Computed values

Task: estimate the DFT-r2SCAN result for Ca12Zn6Al in Im-3.
Answer: Ca 3d partial density of states at the Fermi level per eV per Ca atom 0.41, Zn 3d partial density of states at the Fermi level per eV per Zn atom 0.004 and Al 3p partial density of states at the Fermi level per eV per Al atom 0.69